Computed values

MACE-MPA-0 (machine-learned potential) gives NaZnCdInS₄ (No. 1) (P1 ordered phase, 60% dissimilar pairs) (remark: doubtful: this method may have relaxed the cell to another structure than the given one) an E − E(Cm ordering) of 4.958 meV per atom.